compound, space group, functional, vib. entropy (50 K) [J/(mol K)], vib. entropy (100 K) [J/(mol K)], vib. entropy (200 K) [J/(mol K)], vib. entropy (298 K) [J/(mol K)], vib. entropy (600 K) [J/(mol K)], vib. entropy (1000 K) [J/(mol K)]
CuMg(SeO3)2, #12, r2SCAN, 16, 55, 136, 204, 352, 472
Bi2ZnF12, #2, r2SCAN+rVV10, 45, 134, 288, 405, 644, 828